With r2SCAN, we obtain for BaCaAuSi₃ in Fmmm, #69 an interband ε2 (3 eV) of 13 and an interband ε2 (5 eV) of 6.7.
Calculations on Be2SnSiAs4 in I-4 (+1.6% biaxial strain in the (110) plane, other dimensions held) with HSE06 yield a mean distance to the nearest neighbour of 2.337 Å, a shortest distance from Si to its first shell of neighbours of 2.394 Å and a longest distance from Si to its first shell of neighbours of 2.405 Å.
With r2SCAN, we obtain for D88 pentavanadium trisilicide a magnetisation of 0.21 T and a spin polarisation at Fermi level of -3 %.
Calculations on K₂Ge₂SiO₇ in P2₁, #4 with r2SCAN yield a net magnetic moment of 0.0 μB/atom.
With r2SCAN, we obtain for ordered SrSn₀.₅Ge₁.₅ in Pnma, #62 a states at the Fermi level per eV per atom of its element (Sr 4d) of 0.27, a states at the Fermi level per eV per atom of its element (Sn 5s) of 0.069, a states at the Fermi level per eV per atom of its element (Sn 5p) of 0.13, a states at the Fermi level per eV per atom of its element (Ge 4s) of 0.024 and a states at the Fermi level per eV per atom of its element (Ge 4p) of 0.22.
Experimentally, O (solid) has a cohesive energy of 2.6 eV per atom. Experimentally, O2 (solid) has a density of 1.4 g/cm³. With r2SCAN+rVV10, we obtain for O (oxygen) in Fmmm, #69 an energy above hull of 0.0 meV/atom, a cohesive energy of 2.94 eV/atom and a density of 1.94 g/cm³.
Calculations on PrRuO₃ in Pnma, #62 with r2SCAN yield a bulk over shear modulus of 3.10, a longitudinal sound speed of 6.04 km/s, a transverse sound speed of 2.87 km/s, a mean sound speed of 3.23 km/s, a Debye temperature of 415 K and a minimum lattice thermal conductivity of 1.2 W/(m K).
Calculations on Ca₃ZnSi₂ in Pnma, #62 with r2SCAN yield a mean ε2 of the transitions between bands from 800 to 2500 nm of 12.0, a mean absorption of a small sphere in water from 700 to 1350 nm of 4.2 μm² per μm³ and a mean absorption of a small sphere in water from 400 to 700 nm of 17.1 μm² per μm³.
Calculations on a Mg-on-Ti antisite defect (MgTi) in Mg₂Ti₃O₈ in P6₃mc, #186 (in the growth limit that most favours this defect) with r2SCAN with HSE06 band edges (remark: further charges may be stable) yield a formation energy with Fermi level in mid gap of 1.46 eV.
With r2SCAN, we obtain for Ni2TeSe in Amm2 a unscreened plasma energy of free electrons of 4.02 eV, a least unscreened plasma energy over polarisations of 2.63 eV, a lowest plasmon of 18.99 eV, a plasmonic quality −ε1/ε2 at 633 nm of 0.39, a sunlight absorbed by an opaque piece of 41 % and a daylight through a 10 nm film of 35 %.
Calculations on SmNi₄Si in Cmmm, #65 with r2SCAN yield a bulk modulus of 164 GPa.
Calculations on LaPd₅Al₂ in I4/mmm, #139 with PET-OMat-S (machine-learned potential) (remark: without LO-TO splitting) yield a highest zone-center phonon frequency of 310 cm-1.